A (110) slab of Ba5Ru2O9(O2) [C2/c] was studied in DFT-r2SCAN (remark: perhaps lowered by a distortion), where its surface energy equals 0.82 J/m².